formula & space group & functional & remark & result \\
\hline
Ga$_2$GeS & I$\bar{4}$2d, #122 & r²SCAN & - & bulk-to-shear modulus ratio 1.68; speed of sound (longitudinal) 5.02 km s⁻¹; shear wave velocity 2.89 km s⁻¹; mean sound velocity v$_m$ 3.21 km s⁻¹; T$_D$ 341 K; κ$_L$,min 0.76 W/(m·K) \\
non-crystalline Se$_{0.57}$As$_{0.34}$In$_{0.09}$ & - & r2SCAN+rVV10 & a learned potential made the glass & harmonic phonon specific heat at 100 K 0.219 kJ/(kg K); harmonic phonon specific heat at 150 K 0.260 kJ/(kg K); harmonic phonon specific heat at 200 K 0.279 kJ/(kg K); harmonic phonon specific heat at 250 K 0.288 kJ/(kg K); harmonic phonon specific heat at room temperature 0.294 kJ/(kg K); harmonic phonon specific heat at 400 K 0.300 kJ/(kg K) \\
Lu$_2$GeSe & R$\bar{3}$m, #166 & r2SCAN-L & - & volume 23 Å3/atom \\
TiN(001) on W5Si3(101) (W5Si3 structure) & - & r2SCAN+rVV10 & - & W$_{sep}$ 2.40 J m-2; work of adhesion (capped at twice the metal surface energy) 2.40 J m-2; contact angle (CA) 70 degrees; metal–substrate distance 1.86 angstrom \\